Calculated properties

We ran PBEsol+DMFT on Co4IrRu in Amm2 and found that its linear specific heat coefficient γ is 53.070 mJ/(mol K²).
When CSnTi3 in Pm-3m is calculated with PBEsol+DMFT, the linear specific heat coefficient γ is 12.865 mJ/(mol K²).
When Al5Co2Ir2Ni in P-1 (P-1 atomic arrangement) is calculated with PBEsol+DMFT, the linear specific heat coefficient γ is 11.62 mJ/(mol K²).
We ran PBEsol+DMFT on Fe3Pt4Si in I4/mmm (on the lattice of Fe3Co4Si) and found that its linear specific heat coefficient γ is 134.00 mJ/(mol K²).
When Zr2FeAl3 in R-3m is calculated with PBEsol+DMFT, the linear specific heat coefficient γ is 27.396 mJ/(mol K²).
We ran PBEsol+DMFT on Fe7Ge in I4/mmm and found that its linear specific heat coefficient γ is 176.88 mJ/(mol K²).
When Co3IrNi2Ru2 in Pmmm ((001) in-plane biaxial strain of -0.75%) is calculated with PBEsol+DMFT, the linear specific heat coefficient γ is 80.64 mJ/(mol K²).
When titanium carbide (TiC) in P-6m2 is calculated with PBEsol+DMFT, the linear specific heat coefficient γ is 0.658 mJ/(mol K²). In experiments on TiC (B1 (NaCl type), Fm-3m), the Sommerfeld coefficient is 0.51 mJ/(mol K²).
We ran PBEsol+DMFT on Ti5Co in P63/mmc and found that its linear specific heat coefficient γ is 22.038 mJ/(mol K²).
When NbO5W in P4/nmm is calculated with PBEsol+DMFT, the linear specific heat coefficient γ is 6.139 mJ/(mol K²).
When WCo2 in Immm is calculated with PBEsol+DMFT, the linear specific heat coefficient γ is 15.540 mJ/(mol K²).
When MoAl2 in P4/mmm is calculated with PBEsol+DMFT, the linear specific heat coefficient γ is 4.362 mJ/(mol K²).
We ran PBEsol+DMFT on AlCo2Ta in Fm-3m ((001) in-plane biaxial strain of -0.5%) and found that its linear specific heat coefficient γ is 19.484 mJ/(mol K²).
We ran PBEsol+DMFT on Hf2S2Se4V in P3m1 and found that its linear specific heat coefficient γ is 50.382 mJ/(mol K²).
We ran PBEsol+DMFT on BaCo4P8Sr in P4/mmm and found that its linear specific heat coefficient γ is 25.62 mJ/(mol K²).
We ran PBEsol+DMFT on the beta-Mn-type Al2CMo3(001) surface (3.4 Å thick layer) and found that its linear specific heat coefficient γ is 19.224 mJ/(mol K²).
When C3Ta2Ti in Immm is calculated with PBEsol+DMFT, the linear specific heat coefficient γ is 4.404 mJ/(mol K²).
When the FeLa2RuSi4(010) surface in Amm2 (4.2 Å thick layer) is calculated with PBEsol+DMFT, the linear specific heat coefficient γ is 23.400 mJ/(mol K²).
When InNScTi2 in P4/mmm is calculated with PBEsol+DMFT, the linear specific heat coefficient γ is 15.395 mJ/(mol K²).
When the AlCoNiRu(100) surface in I-4m2 (5.4 Å thick layer) is calculated with PBEsol+DMFT, the linear specific heat coefficient γ is 40.40 mJ/(mol K²).
When cobalt aluminide (CoAl) in P4/mmm is calculated with PBEsol+DMFT, the linear specific heat coefficient γ is 2.126 mJ/(mol K²).
We ran PBEsol+DMFT on Ni2Cu7Sn3 in Imm2 and found that its linear specific heat coefficient γ is 11.40 mJ/(mol K²).
We ran PBEsol+DMFT on CoPdNi4 in Cmmm (+2.25% biaxial strain in the (001) plane) and found that its linear specific heat coefficient γ is 159.24 mJ/(mol K²).
We ran PBEsol+DMFT on the (110) surface of TiRhCoSn in F-43m (4.4 Å film) (remark: not the ground state) and found that its linear specific heat coefficient γ is 10.336 mJ/(mol K²).
When C3HfNbTa in Imm2 (-1.5% [100] uniaxial strain) is calculated with PBEsol+DMFT, the linear specific heat coefficient γ is 4.392 mJ/(mol K²).
When Co4Ir3 in R3m is calculated with PBEsol+DMFT, the linear specific heat coefficient γ is 72.52 mJ/(mol K²).
When Co5Zn3 in Cmmm is calculated with PBEsol+DMFT, the linear specific heat coefficient γ is 133.60 mJ/(mol K²).
When Co3Ru2 in Immm is calculated with PBEsol+DMFT, the linear specific heat coefficient γ is 52.05 mJ/(mol K²).
When CoIrTaZn in F-43m is calculated with PBEsol+DMFT, the linear specific heat coefficient γ is 18.220 mJ/(mol K²).
We ran PBEsol+DMFT on Pt3Ni in P4/mmm and found that its linear specific heat coefficient γ is 21.344 mJ/(mol K²).
When CoAlGe in P4/nmm is calculated with PBEsol+DMFT, the linear specific heat coefficient γ is 4.734 mJ/(mol K²).
When Hf3Ni in I4/mmm is calculated with PBEsol+DMFT, the linear specific heat coefficient γ is 12.612 mJ/(mol K²).